{"formula": "Nb3Te5", "sg": "P1", "case": "neutral Nb vacancy (site 2 of 6), 32-atom cell, Te-rich", "xc": "hybrid DFT (HSE06)", "remark": "doubtful: it includes the strain energy of another functional's geometry", "defect formation energy [eV]": -1.60}
{"formula": "AlNiAs", "sg": "F-43m, #216", "case": "lattice parameters set to NiAlP values", "xc": "PET-OMat-S (machine-learned potential)", "lowest q = 0 optical phonon frequency ν_opt (minus sign if imaginary) [cm^-1]": 246.7}
{"formula": "TaIr5", "sg": "P2/m", "xc": "DFT (r2SCAN)", "density of states within about 0.4 eV of the Fermi energy [states/eV per atom]": 0.629, "max. Γ phonon freq. (computed cell) [cm^-1]": 209.6}
{"formula": "Sr2PdCu4Si3", "sg": "P-4m2", "xc": "DFT (r2SCAN)", "interband imaginary permittivity ε″ at 3 eV": 7.4, "interband imaginary permittivity ε″ at 5 eV": 6.4}
{"formula": "La3Cd2", "sg": "I4/mmm", "xc": "DFT (r2SCAN)", "lowest q = 0 optical phonon frequency ν_opt (minus sign if imaginary) [cm^-1]": 37.75}
{"formula": "Na14Zn2S9", "sg": "P-3", "xc": "DFT (r2SCAN)", "calculated min. direct gap [eV]": 2.91}
{"formula": "EuGeF6", "sg": "Fm-3m, #225", "xc": "DFT (r2SCAN)", "electron effective mass mn* (density of states) [mₑ]": 0.33, "effective conduction band density of states (300 K) [cm⁻³]": 4.8e+18, "energy distance to the next-lowest conduction band with the same spin orientation [eV]": 2.77, "absolute energy difference between the majority- and minority-spin conduction band edges [eV]": 0.23, "VB1–VB2 splitting in the spin channel of the VBM [eV]": 0.00}
{"formula": "TiP4", "sg": "C2/m, #12", "case": "lattice parameters set to VP4 values", "xc": "HISS", "calculated band gap Eg [eV]": 0.00}
{"formula": "Cs2IrTe3O12", "sg": "C2/m", "case": "at 300 K", "xc": "DFT (r2SCAN)", "lattice component of thermal conductivity (κl) [W/(m K)]": 3.7, "κL (isotopically pure) [W/(m K)]": 3.7, "phonon thermal conductivity for a grain size of 100 nm [W/(m K)]": 2.4, "lattice heat diffusivity [mm²/s]": 1.7, "ρc_v [MJ/(m³ K)]": 2.16, "heat-capacity-weighted phonon–phonon linewidth in per cent of frequency": 2.2}
{"formula": "Ga3PdCe", "sg": "Cmcm, #63", "xc": "DFT (r2SCAN)", "Ga 4s electron count per atom (filled states)": 1.0, "mean energy of the filled gallium 4s states measured from the Fermi level [eV]": -6.60, "Ga 4p electron count per atom (filled states)": 2.1, "mean energy of the filled gallium 4p states measured from the Fermi level [eV]": -3.27}
{"formula": "K3CrO8", "sg": "I-42m", "case": "Cs substituting for K (12-fold site), 1 in 6", "xc": "DFT (r2SCAN)", "a [Å]": 6.836, "unit cell dimension c [Å]": 7.617, "average distance from the dopant site to its 12 nearest neighbors [Å]": 3.072, "lattice volume change on a per-atom basis [%]": 5.132}
{"formula": "Cr2AlMnSe6", "sg": "R3, #146", "case": "at 600 kelvin", "xc": "DFT (r2SCAN)", "remark": "metallic, and in good metals electrons carry most of the heat; the lattice part leaves out scattering by electrons, so may be too high", "κ_lat (a axis) [W/(m K)]": 2.1, "b-direction phonon thermal conductivity kph [W/(m K)]": 2.1, "lattice thermal conductivity along [001] [W/(m K)]": 2.7}
{"formula": "In2AuLa3", "sg": "P4/mmm, #123", "xc": "hybrid DFT (HSE06)", "calculated band gap Eg [eV]": 0.00}
{"formula": "ZrSn2O4", "sg": "P21/c", "xc": "r²SCAN+rVV10", "calculated band gap Eg [eV]": 1.04}
{"formula": "Ti3O5(SeO3)", "sg": "P1", "case": "electrons", "xc": "HSE06 + SOC", "absolute Seebeck coefficient S(T = 900 K) at doping level N = 1e+18 cm⁻³ [μV/K]": -750, "absolute Seebeck coefficient S(T = 900 K) at doping level N = 1e+19 cm⁻³ [μV/K]": -552, "absolute Seebeck coefficient S(T = 900 K) at doping level N = 1e+20 cm⁻³ [μV/K]": -355, "absolute Seebeck coefficient S(T = 900 K) at doping level N = 1e+21 cm⁻³ [μV/K]": -168}
{"formula": "magnesium ditantalate", "sg": "Pbcn, #60", "case": "Cl incorporated on the O sublattice (ClO), 8d site (0.08, 0.12, 0.59), growth conditions most favorable to the defect", "xc": "r²SCAN with HSE06 band edges", "remark": "further charges may be stable", "formation energy at the VBM for charge state +1 [eV]": -2.11, "formation energy at the VBM for charge state 0 [eV]": 2.12, "formation energy at the VBM for charge state -1 [eV]": 7.07}
{"formula": "ZnB4O7", "sg": "Cmcm", "xc": "SevenNet-0 (machine-learned potential)", "compression modulus [GPa]": 210}
{"formula": "TaTlNa2Se4", "sg": "I-42m, #121", "xc": "MACE-MPA-0 (machine-learned potential)", "remark": "without LO-TO splitting", "ω_max(Γ) [cm^-1]": 261}
{"formula": "Ta2SrBa3O9", "sg": "P63/m, #176", "xc": "DFT (r2SCAN)", "formation energy per atom [eV atom⁻¹]": -3.27}
{"formula": "β-strontium imide", "case": "interstitial H (H_i), growth conditions most conducive to defect formation", "xc": "r²SCAN with HSE06 band edges", "remark": "further charges may be stable", "defect formation enthalpy with the Fermi energy at midgap [eV]": 0.63}
{"formula": "Sc6Ge2Se3S", "sg": "C2/m, #12", "xc": "DFT (r2SCAN)", "formation energy per atom [eV atom⁻¹]": -1.63}
{"formula": "Zn5Cu4V", "sg": "P4/mmm, #123", "xc": "DFT (r2SCAN)", "shear modulus [GPa]": 50.1, "E-modulus [GPa]": 133, "lateral contraction ratio ν": 0.33, "theoretical density [g/cm3]": 8.24, "incompressibility K [GPa]": 131, "A^U": 3.5}
{"formula": "ScZr2Ir4Zn", "sg": "R-3m", "xc": "DFT (r2SCAN)", "electric field gradient Vzz at Sc [×10²¹ V/m²]": -0.30, "(Vxx − Vyy)/Vzz at the Sc site": 0.00, "magnitude of the Sc quadrupole coupling constant [MHz]": 1.58, "highest pure quadrupole resonance frequency of scandium [MHz]": 0.339, "electric field gradient Vzz at Zr [×10²¹ V/m²]": 0.71, "(Vxx − Vyy)/Vzz at the Zr site": 0.00}
{"formula": "Rh3MgSr4O12", "sg": "Im-3m, #229", "xc": "DFT (r2SCAN)", "on-site magnetic moment m_Rh [μB]": 1.00}
{"formula": "ScPdPtIn", "sg": "F-43m", "xc": "DFT (r2SCAN)", "remark": "metallic, and in good metals electrons carry most of the heat", "Pugh's ratio B/G": 3.53, "longitudinal acoustic velocity [km/s]": 4.28, "transverse speed of sound [km/s]": 1.94, "mean acoustic wave velocity [km/s]": 2.19, "Debye temperature [K]": 251, "minimum lattice contribution to the thermal conductivity [W/(m K)]": 0.68}
{"formula": "KGdTe4", "sg": "P4/nbm", "case": "at 600 K", "xc": "r²SCAN+rVV10", "third-order force as a percentage of the second-order force for classical thermal displacements": 30, "percentage contribution of four-phonon processes to the scattering of heat-carrying phonons": 10, "wave-like tunneling share of κL in percent": 17}
{"formula": "AgPt5As", "sg": "P4/mmm, #123", "xc": "DFT (r2SCAN)", "Drude plasma frequency [eV]": 5.52, "rms band velocity at the Fermi level [×10⁵ m/s]": 5.37, "ρλ [×10⁻¹⁶ Ω m²]": 9.98, "lowest plasma frequency ωp [eV]": 5.51, "largest principal plasma frequency [eV]": 5.53, "ρλ product along the best axis [×10⁻¹⁶ Ω m²]": 9.58}
{"formula": "Cu2Y2Te", "sg": "P-6m2, #187", "xc": "DFT (r2SCAN)", "shear modulus [GPa]": 19.7, "E-modulus [GPa]": 54.3, "lateral contraction ratio ν": 0.38, "theoretical density [g/cm3]": 6.20, "incompressibility K [GPa]": 74.9, "A^U": 1.0}
{"formula": "KSmIn2Br6", "sg": "R3", "xc": "r²SCAN+rVV10 shifted to the HSE06 gap", "n∞": 1.97, "ε∞": 3.86, "real part of the complex refractive index at 589 nm": 2.05, "long-wavelength Δn": 0.037, "birefringence (λ = 589 nm)": 0.045, "νd": 16}
{"formula": "AlZnLa3S7", "sg": "P63, #173", "xc": "DFT (r2SCAN)", "remark": "signs depend on the cell's orientation", "lattice-mediated part of the Pockels coefficient r33 [pm/V]": 0.91, "lattice-mediated part of the Pockels coefficient r13 [pm/V]": -0.98, "lattice-mediated part of the Pockels coefficient r51 [pm/V]": 0.01, "lattice-mediated part of the Pockels coefficient r41 [pm/V]": -0.16}
{"formula": "SrZn2P2", "sg": "P-3m1", "xc": "DFT (r2SCAN)", "shear modulus [GPa]": 47.0, "E-modulus [GPa]": 115, "lateral contraction ratio ν": 0.23, "theoretical density [g/cm3]": 4.55, "incompressibility K [GPa]": 70.1, "A^U": 0.29}
{"formula": "CrFeY2O6", "sg": "P21/c, #14", "xc": "r²SCAN+U", "elastic constant C44 [GPa]": 121, "elastic constant C55 [GPa]": 91.8, "elastic constant C66 [GPa]": 97.1, "elastic constant C15 [GPa]": -2.1, "elastic constant C25 [GPa]": -1.0, "elastic constant C35 [GPa]": 3.9}